Computed values

wolframite WNiO4 / GGA-PBE (remark: in its own antiferromagnetic order) / total magnetic moment per formula unit 0.00 μB
rhombohedral Pb2Tl2O3 [R-3m] / vdW-DF3-opt2 / net magnetic moment 0.00 μB per formula unit
rhombohedral MoCrCN [R3m] / SCAN (remark: doubtful; other calculations of this phase find no net moment) / magnetic moment per formula unit 1.15 μB
hexagonal TaSb [P-6m2] / r²SCAN / net moment per formula unit 0.00 μB